crystal	symmetry	theory	result
dititanium monoxide (Ti$_2$O)	P4$_2$/mnm, No. 136	DFT-HSE06	unit cell volume (6 atoms) 72.21 Å³
CdGaSbTe	I2$_1$2$_1$2$_1$, No. 24	DFT-r2SCAN	cell volume 512.2 Å³; number of formula units Z 4; volume per atom 32.01 Å³
TiFePt$_2$	I4/mmm, No. 139	DFT-r2SCAN	conventional cell volume (Z = 2) 115.5 Å³
Cs$_4$Na$_2$Li$_2$TeSe$_3$	Fmm2, No. 42	DFT (LDA)	unit cell volume 1459 Å³; number of formula units Z 4
beta-gallium sesquiselenide	Cc, No. 9	DFT-PBE	unit-cell volume 524.2 Å³; number of atoms in the cell 20
ordered Sn$_{0.5}$Si$_{0.5}$C$_7$	R3m, No. 160	PET-MAD-S 1.6 (machine-learned potential)	volume of the unit cell (hexagonal axes) 357.3 Å³; number of atoms in the cell 48; volume per atom 7.444 Å³
V$_2$Rh$_3$Pt$_3$	Pmmm, No. 47	DFT-r2SCAN	unit-cell volume (8 atoms) 112.8 Å³
ScZr$_2$Bi	P4/mmm, No. 123	r2SCAN+rVV10	unit-cell volume (Z = 1) 90.68 Å³